DFT-r2SCAN predicts that Ra2BaIrO6 [R-3] has a largest atomic moment of 1.19 μB, a magnetisation of 0.00 T and a lead of parallel spins over the best other order of -37 meV per magnetic atom.
DFT-r2SCAN gives LaYIn2 [P4/mmm] a field gradient Vzz (La) of -0.43 ×10²¹ V/m², a field gradient's asymmetry (La) of 0.00, a quadrupole coupling size (La) of 2.16 MHz, a highest NQR line (La) of 0.464 MHz, a field gradient Vzz (Y) of 0.70 ×10²¹ V/m² and a field gradient's asymmetry (Y) of 0.00.
DFT-r2SCAN gives Ga3InCu [P2_1/m] a states at the Fermi level of 0.32 per eV per atom.
SevenNet-0+D3(BJ) (machine-learned potential) gives a sheet of BiSc2SbTe6 [Pm] (2-layer) a cleavage energy of 0.46 J/m².
PBE0 gives CdI2-type zirconium(IV) selenide a formation energy of -1.57 eV per atom.
DFT-HSE06 predicts that the point defect V_P in Al2Sr3P4 [C2/c] (8f site, fractional coordinates 0.16, 0.08, 0.58) has a transition level above valence band (+3/+2) of 0.28 eV, a transition level below conduction band (+3/+2) of 1.69 eV, a transition level above valence band (+2/+1) of 0.44 eV, a transition level below conduction band (+2/+1) of 1.53 eV, a transition level above valence band (+1/0) of 1.50 eV and a transition level below conduction band (+1/0) of 0.47 eV.
MVS gives Cu2Ag2Co3 [Cm] (pressure: 5 GPa) a net magnetic moment of 0.78 μB per atom.
r2SCAN+rVV10 predicts that VNi2Se4 [P-42m] has a mean Bader basin volume (Ni) of 13.7 Å³, a mean Bader basin volume (V) of 10.2 Å³ and a mean Bader basin volume (Se) of 29.7 Å³.
DFT-r2SCAN gives barium cadmium niobate [P-3m1] a field gradient Vzz (Cd) of -2.23 ×10²¹ V/m², a field gradient's asymmetry (Cd) of 0.00, a field gradient Vzz (Nb) of 1.31 ×10²¹ V/m², a field gradient's asymmetry (Nb) of 0.00, a quadrupole coupling size (Nb) of 10.1 MHz and a highest NQR line (Nb) of 1.68 MHz.
LDA (VWN) gives rock-salt SrO [Fm-3m] (at 12 GPa) a mean electron effective mass of 0.47 electron masses. As measured, SrO (Fm-3m) at ambient pressure has an electron mass of 0.77 m_e (polaron, Hall mobility).
DFT-r2SCAN gives Zn3Sr4Si5 [P-6m2] a bulk modulus of 54 GPa.
DFT-PBEsol gives AlNi2Si2 [P-3m1] a density of states within about 0.2 eV of the Fermi level of 0.282 states/eV per atom, a shear modulus (Hill average) of 59.08 GPa, a Young's modulus (Hill average) of 158.5 GPa, an elastic constant C11 of 253.0 GPa, an elastic constant C12 of 134.5 GPa and an elastic constant C13 of 101.3 GPa.
DFT (LDA) gives half-Heusler IrTiSb [F-43m] a lowest optical phonon at the zone centre (negative if imaginary) of 201.9 cm⁻¹.
PET-MAD-S 1.6 (machine-learned potential) predicts that Al2In3NAs4 [R3m] has a lowest optical phonon at the zone centre (negative if imaginary) of 34.12 cm⁻¹.
DFT-HSE06 predicts that AcLaH6 [R-3m] has a calculated least direct gap of 0.68 eV, a calculated band gap with spin-orbit coupling of 0.63 eV and a calculated least direct gap with spin-orbit coupling of 0.63 eV.
DFT-r2SCAN predicts that GaSb(100) contacted by TiGe2 has an interface energy of 1.05 J/m².
DFT-r2SCAN gives Pt3RhV2 [Pmm2] a shear modulus of 112 GPa, a Young's modulus of 291 GPa, a Poisson ratio of 0.31, a density of 15.3 g/cm³, a hydrostatic bulk modulus of 251 GPa and a universal anisotropy index of 1.1.
r2SCAN+U shifted to the HSE06 gap predicts that LiCrGe2O6 [P21/c] has a refractive index at 589 nm (at 15° from c) of 1.85, a refractive index at 589 nm (at 28° from a) of 1.86 and a refractive index at 589 nm (along b) of 1.87.
DFT-r2SCAN predicts that Ti6AlN4 [P6_3/mmc] (remark: the magnetic order is undecided) has a largest atomic moment of 0.13 μB, a magnetisation of 0.05 T, a size of the spin polarisation at Fermi level of 8 % and a lead of parallel spins over the best other order of 1 meV per magnetic atom.
DFT-r2SCAN gives SnPdMg2 [P6_3/mmc] a states at Fermi level with spin-orbit coupling of 0.21 per eV per atom.
r2SCAN+rVV10 gives rhombohedral ZnPtF6(01-12) covered by perovskite GdGaO3(110) a work of separation of 1.34 J/m², a shortest distance across of 1.89 Å and an interface dipole of -2.88 eV.
DFT-r2SCAN gives Hf3NaCs4H2F19 [P2_1/m] a calculated least direct gap of 7.85 eV and a calculated band gap with spin-orbit coupling of 7.85 eV.
r2SCAN+U predicts that molybdenum(IV) oxide [Pnma] has a bulk modulus of 179 GPa.
DFT-HSE06 predicts that Al4NP2Sb [P-4m2] has a lowest optical phonon at the zone centre (negative if imaginary) of 69.94 cm⁻¹.